First-principles data

- Ag3PdSr2 [Pmm2]: DFT-r2SCAN enthalpy of formation -0.35 eV/atom